Simulation summary

PBEsol gives Ag3PS4 in I-42m a volume of the unit cell (Z = 2) of 332.8 Å³ and a volume per atom of 20.80 Å³.
r²SCAN gives the Pd-Cu compound PdCu4 in Cmmm a unit cell volume of 243.8 Å³, a number of formula units Z of 4 and a volume per atom of 12.19 Å³.
PBEsol gives CsKSiF6 in F-43m a cell volume of 624.5 Å³ and a number of atoms in the cell of 36.
PBEsol gives MgCd2SeTe2 in Imm2 a unit cell volume (12 atoms) of 378.4 Å³.
r²SCAN+rVV10 predicts that CdZnGe2P4 in I-4 has a unit cell volume (16 atoms) of 335.0 Å³.
MEAM (force field) predicts that the Fe-Co-Ni compound Fe2CoNi2 in I4mm has a unit cell volume (Z = 2) of 113.4 Å³.
LDA predicts that the Ti-Al compound Ti2Al3 in P4/m has a unit cell volume (10 atoms) of 152.5 Å³.
AM05 predicts that Cu2ZnSnS4 in P-42m has a volume of the conventional unit cell of 159.0 Å³ and a number of formula units Z of 1.
PET-OMat-S (machine-learned potential) predicts that infinite-layer CaFeO2 in P4/mmm has a cell volume V (Z = 1) of 51.21 Å³.
HSE06 gives the Ag-Ir-Sn compound AgIr2Sn2 in P-3m1 a volume of the unit cell of 94.33 Å³ and a number of atoms in the cell of 5.
PET-OMAD-S+D3(BJ) (machine-learned potential) gives MgHg3Te4 (magnesium mercury telluride) in P-4m2 a unit cell volume of 264.2 Å³ and a number of formula units Z of 1.
r²SCAN gives WSe3 (tungsten selenide) in P4/nmm a unit cell volume (Z = 2) of 279.9 Å³.
PBE predicts that Cd4As2I3 in Pa-3 has a cell volume (72 atoms) of 2349 Å³.
PET-MAD-S 1.6 (machine-learned potential) gives NaPbSeF in P4/nmm a unit cell volume (Z = 2) of 172.7 Å³.
PET-OMat-S (machine-learned potential) gives stannite Cu2ZnSiS4 a conventional cell volume of 293.3 Å³, a number of atoms in the cell of 16 and a volume per atom of 18.33 Å³.
PET-OMAD-S (machine-learned potential) predicts that CsK2InCl6 (cesium potassium indium chloride) in R-3 has a volume of the conventional unit cell (hexagonal axes, 30 atoms) of 1013 Å³.